Calculated properties

compound & space group & system & functional & heat of solution of the dopant [eV] & heat of solution of the dopant at saturation [eV] & change of volume by one atom of the dopant [Å³] & binding energy of the dopant with a vacancy [eV] \\
\hline
Y20CoSi11 & Amm2 & dilute Co solute & r²SCAN & 0.34 & 0.57 & -3.3 & 0.07 \\